DFT results

amorphous (TiO$_2$)$_{0.936}$(Bi$_2$O$_3$)$_{0.064}$; r2SCAN+rVV10 (remark: a learned potential made the glass); vibrational entropy at 300 K: 2.20 k_B per atom; zero-point energy: 72.0 meV/atom
amorphous (ZnO)$_{0.539}$(GeO$_2$)$_{0.337}$(Ga$_2$O$_3$)$_{0.124}$; r2SCAN+rVV10 (remark: a learned potential made the glass); vibrational entropy at 300 K: 2.51 k_B per atom; zero-point energy: 68.6 meV/atom
amorphous Ga$_{15}$Ge$_{20}$Se$_{65}$; r2SCAN+rVV10 (remark: a learned potential made the glass); vibrational entropy at 300 K: 4.69 k_B per atom; zero-point energy: 28.6 meV/atom
amorphous Ge$_{47}$Se$_{21}$S$_{32}$; r2SCAN+rVV10 (remark: a learned potential made the glass); vibrational entropy at 300 K: 4.28 k_B per atom; zero-point energy: 32.9 meV/atom
amorphous Ge$_9$Sb$_{30}$Se$_{61}$; r2SCAN+rVV10 (remark: a learned potential made the glass); vibrational entropy at 300 K: 5.26 k_B per atom; zero-point energy: 23.6 meV/atom
amorphous (TiO$_2$)$_{0.417}$(SiO$_2$)$_{0.393}$(Nb$_2$O$_5$)$_{0.19}$; r2SCAN+rVV10 (remark: a learned potential made the glass); vibrational entropy at 300 K: 2.08 k_B per atom; zero-point energy: 83.2 meV/atom
amorphous Si$_{22}$C$_{78}$ (at.%, 2.014 g/cc); r2SCAN+rVV10 (remark: a learned potential made the glass); vibrational entropy at 300 K: 1.143 k_B per atom; zero-point energy: 131 meV/atom
amorphous Ni$_{48}$Co$_{29}$Fe$_{11}$B$_{12}$; DFT-r2SCAN (remark: a learned potential made the glass); vibrational entropy at 300 K: 3.28 k_B per atom; zero-point energy: 43.1 meV/atom
amorphous Ge$_{28}$Sb$_9$Te$_{63}$; r2SCAN+rVV10 (remark: a learned potential made the glass); vibrational entropy at 300 K: 5.74 k_B per atom; zero-point energy: 19.5 meV/atom
amorphous Ge20Sb12Se68; r2SCAN+rVV10 (remark: a learned potential made the glass); vibrational entropy at 300 K: 5.00 k_B per atom; zero-point energy: 26.6 meV/atom
amorphous Si$_{0.57}$Ca$_{0.22}$Al$_{0.21}$O$_{1.198}$N$_{0.318}$; r2SCAN+rVV10 (remark: a learned potential made the glass); vibrational entropy at 300 K: 1.76 k_B per atom; zero-point energy: 94.9 meV/atom
amorphous Si$_8$Te$_{52}$S$_{40}$; r2SCAN+rVV10 (remark: a learned potential made the glass); vibrational entropy at 300 K: 4.93 k_B per atom; zero-point energy: 31.1 meV/atom
amorphous Ge$_{13}$P$_{10}$Te$_{37}$S$_{40}$; r2SCAN+rVV10 (remark: a learned potential made the glass; the alloy has partly unmixed); vibrational entropy at 300 K: 4.57 k_B per atom; zero-point energy: 34.2 meV/atom
amorphous (Ta$_2$O$_5$)$_{0.496}$(Y$_2$O$_3$)$_{0.185}$(SiO$_2$)$_{0.319}$; r2SCAN+rVV10 (remark: a learned potential made the glass); vibrational entropy at 300 K: 2.39 k_B per atom; zero-point energy: 75.5 meV/atom
amorphous Si$_{27}$As$_7$Sb$_8$Se$_{58}$; r2SCAN+rVV10 (remark: a learned potential made the glass); vibrational entropy at 300 K: 4.34 k_B per atom; zero-point energy: 36.5 meV/atom
amorphous (SnO$_2$)$_{0.79}$(ZnO)$_{0.21}$; r2SCAN+rVV10 (remark: a learned potential made the glass); vibrational entropy at 300 K: 2.44 k_B per atom; zero-point energy: 67.1 meV/atom
amorphous Al80Sc20 oxynitride with 35% N; r2SCAN+rVV10 (remark: a learned potential made the glass); vibrational entropy at 300 K: 1.62 k_B per atom; zero-point energy: 88.1 meV/atom
amorphous (ZnO)$_{0.474}$(SnO$_2$)$_{0.37}$(Ga$_2$O$_3$)$_{0.156}$; r2SCAN+rVV10 (remark: a learned potential made the glass); vibrational entropy at 300 K: 2.51 k_B per atom; zero-point energy: 65.6 meV/atom
amorphous (ZrO$_2$)$_{0.69}$(MgO)$_{0.31}$; r2SCAN+rVV10 (remark: a learned potential made the glass); vibrational entropy at 300 K: 2.18 k_B per atom; zero-point energy: 69.0 meV/atom
amorphous (SiO$_2$)$_{0.684}$(Al$_2$O$_3$)$_{0.23}$(B$_2$O$_3$)$_{0.086}$; r2SCAN+rVV10 (remark: a learned potential made the glass); vibrational entropy at 300 K: 1.67 k_B per atom; zero-point energy: 103 meV/atom
amorphous (La$_2$O$_3$)$_{0.527}$(HfO$_2$)$_{0.397}$(ZrO$_2$)$_{0.076}$; r2SCAN+rVV10 (remark: a learned potential made the glass); vibrational entropy at 300 K: 2.97 k_B per atom; zero-point energy: 54.1 meV/atom
amorphous La$_{0.73}$Hf$_{0.27}$O$_{1.492}$N$_{0.095}$; r2SCAN+rVV10 (remark: a learned potential made the glass); vibrational entropy at 300 K: 3.03 k_B per atom; zero-point energy: 52.9 meV/atom
amorphous As$_{12}$Sb$_{19}$Te$_{38}$Se$_{31}$; r2SCAN+rVV10 (remark: a learned potential made the glass); vibrational entropy at 300 K: 5.69 k_B per atom; zero-point energy: 20.2 meV/atom
amorphous Hf67Ga27Zr6 oxide; r2SCAN+rVV10 (remark: a learned potential made the glass); vibrational entropy at 300 K: 2.42 k_B per atom; zero-point energy: 68.2 meV/atom